{"compound": "ZnIr2Co", "space_group": "R3m, no. 160", "method": "r2SCAN", "Co atomic magnetic moment μ(Co) [μ_B]": 2.13}
{"compound": "Ni3MnP4O16", "space_group": "Pm, no. 6", "method": "r2SCAN+U", "Mn atomic magnetic moment μ(Mn) [μ_B]": 2.75}
{"compound": "FeZnSr2O6", "space_group": "Fm-3m, no. 225", "method": "r2SCAN+U", "Fe atomic magnetic moment μ(Fe) [μ_B]": 2.67, "O atomic magnetic moment μ(O) [μ_B]": 0.16}
{"compound": "Pt3Co3Zr2", "space_group": "Pmmm, no. 47", "method": "r2SCAN", "Zr atomic magnetic moment μ(Zr) [μ_B]": -0.25}
{"compound": "Ra4Mn3CmO12", "space_group": "R-3m, no. 166", "method": "r2SCAN+U", "μ_Cm [μ_B]": 5.72}
{"compound": "PdMnZr2", "space_group": "P4/mmm, no. 123", "method": "r2SCAN", "Zr atomic magnetic moment μ(Zr) [μ_B]": -0.53, "Mn atomic magnetic moment μ(Mn) [μ_B]": 3.56, "Pd atomic magnetic moment μ(Pd) [μ_B]": -0.08}
{"compound": "Ga3Pt4NiCa2", "space_group": "P-4m2, no. 115", "method": "r2SCAN", "Ni atomic magnetic moment μ(Ni) [μ_B]": 0.18}
{"compound": "TaNi2Ru", "space_group": "I4/mmm", "method": "r2SCAN", "Ta atomic magnetic moment μ(Ta) [μ_B]": -0.10, "Ni atomic magnetic moment μ(Ni) [μ_B]": 0.49, "Ru atomic magnetic moment μ(Ru) [μ_B]": 0.43}
{"compound": "Fe6V5Nb", "space_group": "Cmmm, no. 65", "method": "r2SCAN", "Nb atomic magnetic moment μ(Nb) [μ_B]": -0.39}
{"compound": "LaYScMg", "space_group": "F-43m", "method": "r2SCAN", "La atomic magnetic moment μ(La) [μ_B]": 0.03, "Y atomic magnetic moment μ(Y) [μ_B]": 0.05, "Sc atomic magnetic moment μ(Sc) [μ_B]": 0.08}
{"compound": "Ag2ScF6", "space_group": "Pnnm", "method": "r2SCAN", "Ag atomic magnetic moment μ(Ag) [μ_B]": 0.33}
{"compound": "Ru6MnTi5", "space_group": "Immm, no. 71", "method": "r2SCAN", "Mn atomic magnetic moment μ(Mn) [μ_B]": 3.73}
{"compound": "LaSc2Zn3", "space_group": "P4/mmm", "method": "r2SCAN", "La atomic magnetic moment μ(La) [μ_B]": 0.12, "Sc atomic magnetic moment μ(Sc) [μ_B]": 0.06}
{"compound": "URuSb", "space_group": "P-62m", "method": "r2SCAN", "U atomic magnetic moment μ(U) [μ_B]": 2.19}
{"compound": "Zn4Ni5Co", "space_group": "P4/mmm, no. 123", "method": "r2SCAN", "Co atomic magnetic moment μ(Co) [μ_B]": 2.11}
{"compound": "AuCuF6", "space_group": "P2_1/c, no. 14", "method": "r2SCAN+U", "Cu atomic magnetic moment μ(Cu) [μ_B]": 0.75, "Au atomic magnetic moment μ(Au) [μ_B]": -0.41}